{"formula": "Sr₂Cu₃O₅", "sg": "Immm", "xc": "r²SCAN", "band gap pressure coefficient [meV/GPa]": 4.6, "calculated bandgap volume deformation potential α_V [eV]": -0.58, "calculated rate of change of the minimum vertical gap with the natural logarithm of volume [eV]": -0.26, "volume dependence of the magnetic moment, ∂ln m/∂ln V": 0.11, "bulk modulus under hydrostatic loading [GPa]": 126}
{"formula": "RbVP₂S₇", "sg": "C2", "xc": "r2SCAN+rVV10", "band gap pressure coefficient [meV/GPa]": -18.8, "calculated bandgap volume deformation potential α_V [eV]": 0.40, "calculated rate of change of the minimum vertical gap with the natural logarithm of volume [eV]": 0.51, "volume dependence of the magnetic moment, ∂ln m/∂ln V": 0.11, "bulk modulus under hydrostatic loading [GPa]": 21.4}
{"formula": "Ca₅Sb₃F", "sg": "I4/mcm", "xc": "r2SCAN+rVV10", "band gap pressure coefficient [meV/GPa]": -50.7, "calculated bandgap volume deformation potential α_V [eV]": 2.24, "bulk modulus under hydrostatic loading [GPa]": 44.1}
{"formula": "CaMo₂O₅(SeO₃)₂", "sg": "P1̄", "xc": "r2SCAN+rVV10", "band gap pressure coefficient [meV/GPa]": -88.3, "calculated bandgap volume deformation potential α_V [eV]": 3.03, "calculated rate of change of the minimum vertical gap with the natural logarithm of volume [eV]": 2.86, "bulk modulus under hydrostatic loading [GPa]": 34.3}
{"formula": "Ba₂HfF₈", "sg": "Cm", "xc": "r²SCAN", "band gap pressure coefficient [meV/GPa]": 42.9, "calculated bandgap volume deformation potential α_V [eV]": -2.01, "calculated rate of change of the minimum vertical gap with the natural logarithm of volume [eV]": -2.01, "bulk modulus under hydrostatic loading [GPa]": 46.9}
{"formula": "C₇H₇KO₆S", "sg": "P1̄", "xc": "r2SCAN+rVV10", "band gap pressure coefficient [meV/GPa]": -30.6, "calculated bandgap volume deformation potential α_V [eV]": 0.51, "calculated rate of change of the minimum vertical gap with the natural logarithm of volume [eV]": 0.51, "bulk modulus under hydrostatic loading [GPa]": 16.7}
{"formula": "olivine-type LiFeAsO₄", "xc": "r2SCAN+U", "band gap pressure coefficient [meV/GPa]": -9.9, "calculated bandgap volume deformation potential α_V [eV]": 0.89, "calculated rate of change of the minimum vertical gap with the natural logarithm of volume [eV]": 0.81, "volume dependence of the magnetic moment, ∂ln m/∂ln V": 0.03, "bulk modulus under hydrostatic loading [GPa]": 89.3}
{"formula": "ScCrV₂O₆", "sg": "P1", "xc": "r2SCAN+U", "band gap pressure coefficient [meV/GPa]": -7.1, "calculated bandgap volume deformation potential α_V [eV]": 1.51, "calculated rate of change of the minimum vertical gap with the natural logarithm of volume [eV]": 1.47, "volume dependence of the magnetic moment, ∂ln m/∂ln V": 0.30, "bulk modulus under hydrostatic loading [GPa]": 212}